HSE06 hybrid DFT run on InCoI3 (C2/m) (remark: another spin order may be lower) finished: magnetic moment = 3.0 μB/formula unit
r2SCAN meta-GGA run on Ti4MoSe4 (I4/m) finished: net magnetic moment = 0.00 μB per formula unit
r2SCAN meta-GGA run on HfTaCN (P4/mmm) finished: net moment = 0.00 μB/formula unit
r²SCAN+U+rVV10 run on BiMnO3 (Cc) finished: total spin moment per formula unit = 4.0 μB